Computed values

Mg2VO4 [Cm, monoclinic]
functional: r2SCAN, harmonic
ratio of the lowest phonon gap's upper edge to its lower (1 if there is no gap) by r2SCAN: 1.3
zero-point energy by r2SCAN: 74.1 meV per atom
vibrational entropy at 298 K by r2SCAN: 106.4 J/(mol K)

CoPt3 [Pm-3m, cubic], (110) in-plane biaxial strain of +1%
functional: PBEsol+DMFT
electronic heat capacity coefficient γ: 79.16 mJ/(mol K²)